First-principles data

* Rb3Au7 (Cmmm): DFT (r2SCAN) energy above hull 0.0 meV/atom, cohesive energy 2.93 eV/atom, states at Fermi level 0.21 per eV per atom, unenhanced Sommerfeld coefficient 5.0 mJ/(mol K²), density 9.86 g/cm³, formation energy with spin-orbit coupling -0.303 eV/atom
* Pd3Sb2S2 (I213, No. 199): DFT (r2SCAN) energy above hull 89 meV/atom, cohesive energy 3.69 eV/atom, states at Fermi level 0.23 per eV per atom, unenhanced Sommerfeld coefficient 3.85 mJ/(mol K²), density 7.43 g/cm³, formation energy with spin-orbit coupling -0.357 eV/atom
* amorphous arsenic-selenium (30 at.% As and 70 at.% Se): r²SCAN+rVV10 (remark: a learned potential made the glass) vibrational entropy at 300 K 5.15 k_B per atom, zero-point energy 25.6 meV/atom
* CeAu2In4 (Pnma, No. 62): DFT (r2SCAN) energy above hull 0.0 meV/atom, cohesive energy 3.44 eV/atom, states at Fermi level 0.34 per eV per atom, unenhanced Sommerfeld coefficient 5.67 mJ/(mol K²), density 10.15 g/cm³, formation energy with spin-orbit coupling -0.542 eV/atom
* Li5V3O8 (C2/m, No. 12): r²SCAN+U, quasi-harmonic to first order, at constant pressure, with the electrons' part, if any heat capacity at constant pressure at 300 K by r2SCAN+U 306 J/(mol K)
* Li2ZrF6 (P-31m, No. 162): DFT (r2SCAN) vibrational entropy (50 K) 9.9 J/(mol K), vibrational entropy (100 K) 44.1 J/(mol K), vibrational entropy (200 K) 126.0 J/(mol K), vibrational entropy (298 K) 194.4 J/(mol K), vibrational entropy (600 K) 335.7 J/(mol K), vibrational entropy (1000 K) 446.4 J/(mol K)
* CaNiCuGa2 (I-4m2, No. 119): DFT (r2SCAN) energy above hull 59 meV/atom, cohesive energy 3.64 eV/atom, states at Fermi level 0.51 per eV per atom, unenhanced Sommerfeld coefficient 6.00 mJ/(mol K²), density 5.84 g/cm³
* Na2CdAcF8 (Pmmm): DFT (r2SCAN) energy above hull 85 meV/atom, cohesive energy 4.20 eV/atom, states at Fermi level 0.23 per eV per atom, unenhanced Sommerfeld coefficient 6.6 mJ/(mol K²), density 5.11 g/cm³, formation energy with spin-orbit coupling -3.051 eV/atom
* Ni2SnSb (P-6m2, No. 187): PBEsol+DMFT electronic heat capacity coefficient γ 5.572 mJ/(mol K²)
* hcp Nb (P63/mmc): PBEsol+DMFT electronic heat capacity coefficient γ 3.780 mJ/(mol K²); vs experiment: Nb (bcc, Im-3m): Sommerfeld coefficient 7.8 mJ/(mol K²)
* Ta2MoIr (P4/mmm): DFT (r2SCAN) energy above hull 23 meV/atom, cohesive energy 7.62 eV/atom, states at Fermi level 0.52 per eV per atom, unenhanced Sommerfeld coefficient 4.88 mJ/(mol K²), density 16.53 g/cm³, formation energy with spin-orbit coupling -0.467 eV/atom
* La2TiN3 (C2/c, No. 15): DFT (r2SCAN) energy above hull 23 meV/atom, cohesive energy 6.13 eV/atom, states at Fermi level 0.36 per eV per atom, unenhanced Sommerfeld coefficient 5.10 mJ/(mol K²), density 6.34 g/cm³
* Hf2NiAl3 (R-3m, No. 166): DFT (r2SCAN) energy above hull 11 meV/atom, cohesive energy 5.28 eV/atom, states at Fermi level 0.32 per eV per atom, unenhanced Sommerfeld coefficient 4.44 mJ/(mol K²), density 8.53 g/cm³, formation energy with spin-orbit coupling -0.589 eV/atom
* LaMnN2 (Pmmn, No. 59): DFT (r2SCAN) vibrational entropy (50 K) 5.2 J/(mol K), vibrational entropy (100 K) 22.0 J/(mol K), vibrational entropy (200 K) 59.2 J/(mol K), vibrational entropy (298 K) 89.2 J/(mol K), vibrational entropy (600 K) 152.0 J/(mol K), vibrational entropy (1000 K) 201.2 J/(mol K)
* BaCu4P2 (R-3m, No. 166): DFT (r2SCAN) energy above hull 46 meV/atom, cohesive energy 3.93 eV/atom, states at Fermi level 0.25 per eV per atom, unenhanced Sommerfeld coefficient 4.06 mJ/(mol K²), density 6.48 g/cm³
* Ti2Cr3Si (R-3m, No. 166): DFT (r2SCAN) energy above hull 168 meV/atom, cohesive energy 4.27 eV/atom, states at Fermi level 0.94 per eV per atom, unenhanced Sommerfeld coefficient 13.32 mJ/(mol K²), density 5.86 g/cm³
* Mg6Rh5 (Immm): DFT (r2SCAN) energy above hull 48 meV/atom, cohesive energy 3.82 eV/atom, states at Fermi level 0.46 per eV per atom, unenhanced Sommerfeld coefficient 11.9 mJ/(mol K²), density 6.23 g/cm³
* Zr6VCrMn8 (I4/mmm, No. 139): PBEsol+DMFT electronic heat capacity coefficient γ 51.15 mJ/(mol K²)
* NbMn2Al5 (I4/mmm, No. 139): DFT (r2SCAN) energy above hull 35 meV/atom, cohesive energy 4.22 eV/atom, states at Fermi level 0.41 per eV per atom, unenhanced Sommerfeld coefficient 7.68 mJ/(mol K²), density 4.83 g/cm³
* La2MnAu3Ge4 (P-4m2): DFT (r2SCAN) energy above hull 10 meV/atom, cohesive energy 4.33 eV/atom, states at Fermi level 0.26 per eV per atom, unenhanced Sommerfeld coefficient 6.2 mJ/(mol K²), density 9.67 g/cm³, formation energy with spin-orbit coupling -0.665 eV/atom
* Ba2ZnSnS5 (Cmc21, No. 36): r²SCAN+rVV10 vibrational entropy (50 K) 39.6 J/(mol K), vibrational entropy (100 K) 110.7 J/(mol K), vibrational entropy (200 K) 226.8 J/(mol K), vibrational entropy (298 K) 307.8 J/(mol K), vibrational entropy (600 K) 459.0 J/(mol K), vibrational entropy (1000 K) 572.4 J/(mol K)
* ScHfSn4 (Amm2): DFT (r2SCAN) energy above hull 17 meV/atom, cohesive energy 4.26 eV/atom, states at Fermi level 0.33 per eV per atom, unenhanced Sommerfeld coefficient 4.68 mJ/(mol K²), density 8.37 g/cm³, formation energy with spin-orbit coupling -0.351 eV/atom
* Zr2Fe3Si (P63/mmc, No. 194): PBEsol+DMFT at 600 K with a fixed double counting magnetic ions' share of the states at the poorer edge of the gap by DMFT, taken as 0 if there is no gap or a wide band sets it 0.00 %, electronic heat capacity coefficient by DMFT 96.0 mJ/(mol K²)
* PtNi2Te3Se2S (P1, No. 1): PBEsol+DMFT electronic heat capacity coefficient γ 9.495 mJ/(mol K²)
* Ti3SiO (Cmcm, No. 63): DFT (r2SCAN) isochoric heat capacity (50 K) 7.5 J/(mol K), isochoric heat capacity (100 K) 37.5 J/(mol K), isochoric heat capacity (200 K) 83.5 J/(mol K), isochoric heat capacity (298 K) 103.0 J/(mol K), isochoric heat capacity (600 K) 118.5 J/(mol K), isochoric heat capacity (1000 K) 122.5 J/(mol K)
* Ti2S (P63/mmc, No. 194): PBEsol+DMFT electronic heat capacity coefficient γ 5.502 mJ/(mol K²)
* Ba2CoAgN (P4/mmm, No. 123): DFT (r2SCAN) energy above hull 43 meV/atom, cohesive energy 3.69 eV/atom, states at Fermi level 0.46 per eV per atom, unenhanced Sommerfeld coefficient 5.35 mJ/(mol K²), density 6.25 g/cm³
* ZrNH (F-43m, No. 216): PET-OMAD-S (machine-learned potential) lowest optical phonon at the zone centre (negative if imaginary) 399.9 cm⁻¹, mean linear thermal expansion coefficient at 300 K 4.623 10⁻⁶/K, mean Grüneisen parameter at 300 K 1.167, heat capacity at constant pressure at 300 K 42.90 J/(mol K), entropy at 298.15 K 39.36 J/(mol K)
* Mn2C (I4/mcm, No. 140): PBEsol+DMFT electronic heat capacity coefficient γ 25.926 mJ/(mol K²)
* ZnSc2CrO6 (P-1): PET-OMat, harmonic, on a structure that the potential relaxed and DFT didn't ratio of the lowest phonon gap's upper edge to its lower (1 if there is no gap) by a learned potential 1, zero-point energy by a learned potential 64.3 meV per atom, vibrational entropy at 298 K by a learned potential 186 J/(mol K)
* Rh4PtGa (Cmmm, No. 65): DFT (r2SCAN) energy above hull 41 meV/atom, cohesive energy 5.28 eV/atom, states at Fermi level 1.05 per eV per atom, unenhanced Sommerfeld coefficient 14.82 mJ/(mol K²), density 13.35 g/cm³, formation energy with spin-orbit coupling -0.229 eV/atom
* BaFe2AsP (I4mm): DFT (r2SCAN) energy above hull 5 meV/atom, cohesive energy 4.27 eV/atom, states at Fermi level 0.10 per eV per atom, unenhanced Sommerfeld coefficient 1.25 mJ/(mol K²), density 5.77 g/cm³